Hf2RhPd (#12)
functional: r2SCAN meta-GGA
volume of the unit cell: 289.1 Å³
number of formula units Z: 4
volume per atom: 18.07 Å³

Ti3S4Se2 (#8)
functional: r²SCAN+rVV10
cell volume (Z = 2): 364.5 Å³

LiNiPO4 (Cmcm)
functional: r2SCAN meta-GGA
unit cell volume: 266.0 Å³
number of atoms in the cell: 28

Na2LaScSeS3 (#6)
functional: r²SCAN50
unit cell volume (8 atoms): 187.1 Å³